orthorhombic SO2Cl2 (sulphuryl chloride) (Fdd2) by r2SCAN+D4 => lattice energy (E_latt) 44.5 kJ mol⁻¹